Calculated properties

the indium yttrium telluride InYTe2 (R3m, #160) was studied in MACE-MPA-0 (machine-learned potential), where its lowest zone-centre optic mode frequency (negative when imaginary) equals 47.47 cm^-1.
Zr2Ti2PbGa (I4mm) was studied in MACE-MPA-0 (machine-learned potential), where its lowest zone-centre optic mode frequency (negative when imaginary) equals 71.72 cm^-1.
Within HSE06, Bi3AlO (Pm-3m) (remark: doubtful) is found to have a lowest zone-centre optic mode frequency (negative when imaginary) of -78.97 cm^-1.
Within BLYP, AlO2SY (P4mm, #99) is found to have a lowest zone-centre optic mode frequency (negative when imaginary) of 186.4 cm^-1, an average ε∞ of 4.453, an orientationally averaged refractive index in the long-wavelength limit of 2.110 and a double refraction (ne − no) of -0.004.
GaBrI2 (P-1) was studied in r²SCAN+D3(BJ), where its lowest zone-centre optic mode frequency (negative when imaginary) equals 20.44 cm^-1.
RuAg4Cu5 (P3m1) was studied in PET-OMat-S (machine-learned potential), where its lowest zone-centre optic mode frequency (negative when imaginary) equals 24.63 cm^-1.
AsBi3Se3Te3 (R3m, #160) was studied in rVV10, where its lowest zone-centre optic mode frequency (negative when imaginary) equals 16.90 cm^-1.
Cd2MgO3SZn (Pm, #6) (+1.6% strain applied along the [010] axis) was studied in HSE12s, where its lowest zone-centre optic mode frequency (negative when imaginary) equals 70.58 cm^-1.
AlO3Si (P-31m, #162) was studied in r2SCAN, where its lowest zone-centre optic mode frequency (negative when imaginary) equals 275.0 cm^-1, its lattice thermal conductivity at 300 K, averaged over x, y and z equals 59.30 W/(m K), its κL perpendicular to c at 300 K equals 66.41 W/(m K) and its c-axis phonon thermal conductivity κph at T = 300 K equals 45.08 W/(m K).
Within rVV10, Mo2S2Se4Ta (P3m1, #156) is found to have a lowest zone-centre optic mode frequency (negative when imaginary) of 19.48 cm^-1.
the sodium lithium rhodium hydride Na2LiRhH6 (P-3m1, #164) (+1.6% biaxial strain in (0001), no Poisson relaxation) was studied in PET-MAD-S 1.6 (machine-learned potential), where its lowest zone-centre optic mode frequency (negative when imaginary) equals -175.5 cm^-1.
Al2BGaN4 (I-42m, #121) (ε_biax = -1% in the (001) plane) was studied in PBEsol, where its lowest zone-centre optic mode frequency (negative when imaginary) equals 262.7 cm^-1, its average ε∞ equals 5.193, its lattice thermal conductivity at 300 K, averaged over x, y and z equals 81.60 W/(m K), its κL perpendicular to c at 300 K equals 85.95 W/(m K), its c-axis phonon thermal conductivity κph at T = 300 K equals 72.89 W/(m K) and its average lattice thermal conductivity of the isotopically pure crystal at 300 K equals 85.44 W/(m K).
ordered Cd0.25Hg0.75O (Pm, #6) was studied in PET-MAD-S 1.6+D3(BJ) (machine-learned potential), where its lowest zone-centre optic mode frequency (negative when imaginary) equals 44.51 cm^-1.
Within r2SCAN, the barium ruthenium phosphide BaRu2P2 (I4/mmm, #139) is found to have a lowest zone-centre optic mode frequency (negative when imaginary) of 76.59 cm^-1.
Rb2TeO2F4 (I4/m) (-1.6% uniaxial strain along [001]) was studied in PBEsol, where its lowest zone-centre optic mode frequency (negative when imaginary) equals 64.82 cm^-1, its average ε∞ equals 2.205, its orientationally averaged refractive index in the long-wavelength limit equals 1.485 and its double refraction (ne − no) equals 0.046.
Within GFN1-xTB (tight binding), Ge2SiSn3 (Imm2, #44) is found to have a lowest zone-centre optic mode frequency (negative when imaginary) of 37.05 cm^-1.